Simulation summary

1. LaBiSnO<sub>6</sub> [P-31c]: r2SCAN average self-force constant of La 138 N/m, average self-force constant of Bi 491 N/m, average self-force constant of Sn 414 N/m, average self-force constant of O 181 N/m
2. CsBi(SeO<sub>4</sub>)<sub>2</sub> [R-3]: r2SCAN average self-force constant of Cs 26 N/m, average self-force constant of Bi 164 N/m, average self-force constant of Se 919 N/m, average self-force constant of O 242 N/m
3. MnV<sub>3</sub>O<sub>8</sub> [Cm]: r²SCAN+U average self-force constant of Mn 271 N/m, average self-force constant of V 439 N/m, average self-force constant of O 209 N/m
4. AgZn<sub>2</sub>F<sub>5</sub> [Cmcm]: r2SCAN average self-force constant of Ag 60 N/m, average self-force constant of Zn 171 N/m, average self-force constant of F 99 N/m